r2SCAN+U gives CaMo2O2(PO4)2 (C2/c) an elastic constant C44 of 57.9 GPa, an elastic constant C55 of 72.0 GPa, an elastic constant C66 of 108 GPa, an elastic constant C15 of -5.9 GPa, an elastic constant C25 of -5.3 GPa and an elastic constant C35 of 0.7 GPa.

r2SCAN predicts that A-site-ordered perovskite LaCu3Ru4O12 has a centroid of the La-projected phonon DOS of 128 cm-1, a centroid of the Cu-projected phonon DOS of 228 cm-1, a centroid of the Ru-projected phonon DOS of 233 cm-1 and a centroid of the O-projected phonon DOS of 424 cm-1.

r2SCAN predicts that Ba2Zn3Si (#69) has a formation enthalpy of -0.32 eV per atom.

SevenNet-l3i5 (machine-learned potential) predicts that V_P^{×} (site 1 of 4) in InGa3P3As (#8) (32-atom cell, chemical potentials of the pure elements) has an E_f of 2.75 eV.

r2SCAN predicts that a self-trapped hole polaron in Pa3Rh3Sb4 (#220) (remark: no self-trapped carrier was found) has a self-trapping energy of 0.00 eV.

r2SCAN gives YPt2Si2 (I4/mmm) an interband imaginary permittivity ε″ at 3 eV of 10 and an interband imaginary permittivity ε″ at 5 eV of 8.1.

PET-OMat-S (machine-learned potential) predicts that Ge2Sn4Se5Te (#156) has a formation enthalpy of -0.34 eV per atom.

HSE06 gives RbTl2CdF5 (#71) a calculated lowest direct bandgap of 4.47 eV, a calculated band-gap energy (incl. SOC) of 4.33 eV and a calculated lowest direct energy gap with spin–orbit effects of 4.33 eV.

r2SCAN gives a randomly mixed alloy of Ni0.733Rh0.267Al (#221) an enthalpy of mixing of 26.2 meV/atom, a symmetric Margules parameter W of 0.268 eV per shared site, a mass per unit volume of 6.63 g/cm3 and an excess volume over the linear Vegard interpolation between end members of 0.7 %.

r2SCAN predicts that Nb2Ru3Co (R-3m) (on the lattice of Nb2Fe3Co) has a lowest zone-centre optic mode frequency (negative when imaginary) of -139.8 cm-1.

r2SCAN predicts that Tm2Au (Pnma) has a bulk modulus of 75 GPa.

r2SCAN+U predicts that K2MnF4 (I4/mmm) has a formation enthalpy of -3.01 eV per atom.

r2SCAN+D4 predicts that ZrVSi (#129) has a net spin moment of 0.00 μB/atom.

r2SCAN with HSE06 band edges gives Ga_i in BaGaSnH (#156) (Δμ from equilibrium with the host's decomposition products) (remark: further charges may be stable) a ΔEf(q = +3) with the Fermi energy at the VBM of 2.00 eV, a ΔEf(q = +2) with the Fermi energy at the VBM of 2.17 eV, a ΔEf(q = +1) with the Fermi energy at the VBM of 2.38 eV and a ΔEf(q = 0) with the Fermi energy at the VBM of 3.19 eV.

r2SCAN gives a NbGa3/ZnSe(001) stack an interfacial energy of 1.08 J m-2.

r2SCAN+rVV10 predicts that amorphous SiAlOxNy (Si:Al = 84:16, O:N = 38:62) (remark: a learned potential made the glass) has a mass density ρm of 2.876 g/cm3, a Young's modulus of elasticity of 186.222 GPa, an average cation coordination number of 4.021, a mean bond distance of 1.731 Å and a per-atom formation energy of -1.736 eV per atom.

r2SCAN gives Mg2MnIn3S8 (#12) a calculated electronic band gap of 0.00 eV.

PBEsol gives TaNi7 (Fm-3m) (-1.5% uniaxial strain along [110]) a volume per atom of 11.1 Å3/atom.

r2SCAN predicts that Na3BiMg2O6 (#12) (calculated at 300 K) has a median mean free path (MFP) of heat-conducting phonons of 29 nm, a median group velocity of heat-carrying phonons of 3.4 km s⁻¹ and a thermal-conductivity-weighted median phonon lifetime of 7.7 ps.

r2SCAN gives Na3CrH7 (#8) a valence-band separation Ev1 − Ev2 within the VBM spin channel of 0.00 eV.

r2SCAN gives MgLa3Al (#63) a mean density of states in a window of roughly ±0.2 eV centred on EF of 0.910 states/eV per atom.

r2SCAN+rVV10 predicts that BaSrBiF2 (#107) has a formation enthalpy of -2.97 eV per atom.

optB88-vdW predicts that MgRuPdIn (#216) has a volume per atom of 16.6 Å3/atom.

r2SCAN predicts that TiFeCo2 (#123) has a calculated electronic band gap of 0.00 eV.

r2SCAN gives Ba2LaPd (#129) a volume per atom of 46.5 Å3/atom.

r2SCAN+rVV10 predicts that MgGaAlTeSe3 (P1) has an electron effective mass of 0.29 m_0.

PET-OMAD-S (machine-learned potential) gives Nb4GaC2As (#187) a C44 of 141.0 GPa, a Poisson's ratio (Hill) of 0.262, a polycrystalline longitudinal elastic wave velocity vl of 6.312 km s⁻¹, a speed of sound (shear waves, polycrystal) of 3.584 km s⁻¹ and an elastic Debye temperature θD of 490.3 K.

r2SCAN predicts that ScMgAl (#194) has an absolute value of the nuclear quadrupole coupling constant of magnesium of 6.67 MHz, a highest NQR transition frequency for Mg of 2.00 MHz, an Al-site Vzz of 1.73 ×10²¹ V/m², an asymmetry parameter of the electric field gradient at Al of 0.00, an absolute value of the nuclear quadrupole coupling constant of aluminum of 6.13 MHz and a highest NQR transition frequency for Al of 1.84 MHz.

HSE06 gives ordered Ta2.5Nb0.5C2 (#83) (remark: without LO-TO splitting) a highest Γ-point phonon frequency of 578 cm-1.

HSE06 predicts that Cu_i in tetragonal NaBH4 (#137) (remark: further charges may be stable) has a triple donor level (2+/3+) above Ev of 0.87 eV, a triple donor level (2+/3+) below Ec of 6.75 eV, a double donor level (+/2+) above Ev of 0.87 eV, a double donor level (+/2+) below Ec of 6.74 eV, a transition level (−/+) above Ev of 6.10 eV and a transition level (−/+) below Ec of 1.52 eV.

LDA gives Ta2Zr2Ru (#139) (at the lattice parameters of Ta2Nb2Ru) a mean density of states in a window of roughly ±0.2 eV centred on EF of 0.921 states/eV per atom.

r2SCAN gives Mg6CrVO8 (001) (#123) (Mg2O2-terminated, with MgVO2 beneath and, on the other side, MgCrO2-terminated, with Mg2O2 beneath) a mean E_surf of 0.75 J m-2 and an azimuthally averaged mean surface stress (tensile > 0) of 5.1 N/m.